Calculations on the Ca impurity in Cu at T = 900 K with r²SCAN yield a Gibbs free energy of grain boundary segregation of -1.30 eV, a GB segregation energy at the energetically preferred site of -1.51 eV and a volume increase per atom of solute in solid solution of 14.2 Å³.
With r²SCAN, we obtain for the Sr impurity in Cu at T = 900 K a Gibbs free energy of grain boundary segregation of -1.94 eV, a GB segregation energy at the energetically preferred site of -2.33 eV and a volume increase per atom of solute in solid solution of 20.6 Å³.
With r²SCAN, we obtain for the Rh impurity in Cu at T = 750 K a Gibbs free energy of grain boundary segregation of -0.130 eV, a GB segregation energy at the energetically preferred site of -0.247 eV and a volume increase per atom of solute in solid solution of 2.984 Å³.
With r²SCAN, we obtain for Bi in Cu at 550 K a Gibbs free energy of grain boundary segregation of -1.05 eV, a GB segregation energy at the energetically preferred site of -1.52 eV and a volume increase per atom of solute in solid solution of 16.3 Å³.